| formula | symmetry | case | observed | functional | remark | result |
|---|---|---|---|---|---|---|
| C2F4 | P21/c | at 6 GPa | - | G0W0+BSE | - | binding energy of the lowest direct exciton 3.771 eV; energy of the lowest bright exciton 7.448 eV; refractive index at 589 nm with excitons 1.516 |
| NaMgAsO4 | I-4, tetragonal | under 10 GPa pressure | - | HSE06+BSE | - | binding energy of the lowest direct exciton 1.516 eV; energy of the lowest bright exciton 5.510 eV; refractive index at 589 nm with excitons 1.687 |
| ZrGeO4 | C2/m, monoclinic | - | - | HSE06+BSE | - | binding energy of the lowest direct exciton 0.679 eV; refractive index at 589 nm with excitons 2.028 |
| SrC2 | C2/m, monoclinic | - | - | HSE06+BSE | - | binding energy of the lowest direct exciton 0.877 eV; refractive index at 589 nm with excitons 1.950 |
| Sc2O2S | P-3m1, trigonal | - | - | G0W0+BSE | - | binding energy of the lowest direct exciton 0.331 eV; refractive index at 589 nm with excitons 2.378 |
| moganite (SiO2) | - | - | SiO2 (quartz, P3121): refractive index = 1.553 (at 589.3 nm, 293 K); SiO2 (α-quartz, P3121): exciton binding energy = 0.6 eV (single crystal, approximate, absorption edge minus first exciton peak) | HSE06+BSE | - | binding energy of the lowest direct exciton 1.105 eV; refractive index at 589 nm with excitons 1.603 |
| Y2O2Te | I4/mmm | -0.8% biaxial strain in the (110) plane | - | HSE06+BSE | - | binding energy of the lowest direct exciton 0.408 eV; energy of the lowest bright exciton 2.667 eV; refractive index at 589 nm with excitons 2.984 |
| LaCoH6 | R-3m, rhombohedral | ε_biax = -0.5% in the (0001) plane | - | HSE06+BSE | doubtful | binding energy of the lowest direct exciton 0.642 eV; refractive index at 589 nm with excitons 2.726 |
| PbNb2O6 | Pmma, orthorhombic | - | PbNb2O6 (changbaiite, R3m): refractive index = 2.485 (at 589 nm, in the basal plane) | HSE06+BSE | - | binding energy of the lowest direct exciton 0.394 eV; reflectance at 589 nm 19.75 %; refractive index at 589 nm 2.600 |
| ScZrTaO6 | P4_2nm, tetragonal | - | - | HSE06+BSE | - | binding energy of the lowest direct exciton 0.457 eV; refractive index at 589 nm with excitons 2.286 |
| Cs2KCuF6 | Fm-3m | -1.6% biaxial strain in the (111) plane | - | G0W0+BSE | - | binding energy of the lowest direct exciton 4.907 eV; energy of the lowest bright exciton 4.798 eV |
| Nb2O5 | C2/m, monoclinic | applied [100]–[010] shear of +2.25% | unstrained Nb2O5 (B, C2/c): refractive index = 2.64 (at 632.8 nm) | HSE06+BSE | - | binding energy of the lowest direct exciton 0.658 eV; energy of the lowest bright exciton 3.599 eV; refractive index at 589 nm with excitons 2.208 |
| K2AgNbO4 | I-4, tetragonal | - | - | HSE06+BSE | - | binding energy of the lowest direct exciton 1.240 eV; energy of the lowest bright exciton 3.102 eV; refractive index at 589 nm with excitons 1.864 |
| RbMgInCl6 | P312, trigonal | lattice fixed to that of RbMgBiCl6 | - | HSE06+BSE | - | binding energy of the lowest direct exciton 1.765 eV; energy of the lowest bright exciton 3.736 eV; refractive index at 589 nm with excitons 1.785 |
| CsLaZnF6 | P312 | - | - | HSE06+BSE | doubtful | binding energy of the lowest direct exciton 2.087 eV; energy of the lowest bright exciton 5.383 eV; refractive index at 589 nm with excitons 1.497 |
| KAs4O6Br | P6/mmm, hexagonal | lattice fixed to that of KAs4O6Cl | - | HSE06+BSE | - | binding energy of the lowest direct exciton 0.757 eV; energy of the lowest bright exciton 3.803 eV; refractive index at 589 nm with excitons 2.143 |
| BaBe2ZnB2O6F2 | P-3, trigonal | under 2 GPa pressure | - | HSE06+BSE | - | binding energy of the lowest direct exciton 1.258 eV; refractive index at 589 nm with excitons 1.765 |
| Sr2ScNbO6 | C2/m | +3.6% shear strain between [001] and [010] | - | HSE06+BSE | - | binding energy of the lowest direct exciton 0.621 eV; refractive index at 589 nm with excitons 2.284 |
| Xe | Im-3m | at 2 GPa | Xe (solid, Fm-3m): exciton binding energy = 1.02 eV (depends on the exciton model applied); Xe (solid, Fm-3m) at ambient pressure: refractive index = 1.443 (at 546.1 nm, solid at the triple point) | HSE06+BSE | - | binding energy of the lowest direct exciton 0.796 eV; energy of the lowest bright exciton 6.717 eV; refractive index at 589 nm with excitons 1.795 |
| Y2CN2O2 | P-3m1 | +2.25% shear strain between [11-20] and [1-100] | - | HSE06+BSE | - | binding energy of the lowest direct exciton 0.691 eV; refractive index at 589 nm with excitons 2.043 |
| BeCaO2 | I-42d | +1.5% biaxial strain in the (001) plane | - | HSE06+BSE | - | binding energy of the lowest direct exciton 0.793 eV; reflectance at 589 nm 10.27 %; refractive index at 589 nm 1.943 |
| AlSBr | C2/m, monoclinic | lattice fixed to that of AlSCl | - | HSE06+BSE | - | binding energy of the lowest direct exciton 0.550 eV; refractive index at 589 nm with excitons 2.255 |
| GaVO4 | F-43m, cubic | lattice fixed to that of AlVO4 | - | HSE06+BSE | - | binding energy of the lowest direct exciton 2.832 eV; energy of the lowest bright exciton 3.379 eV; refractive index at 589 nm with excitons 1.742 |
| KClF6 | R-3m, rhombohedral | - | - | HSE06+BSE | - | binding energy of the lowest direct exciton 2.781 eV; energy of the lowest bright exciton 2.525 eV |